With r2SCAN, we obtain for LaIr4Ga6 in No. 187 a resistivity times mean free path along worst axis of 27.4 ×10⁻¹⁶ Ω m².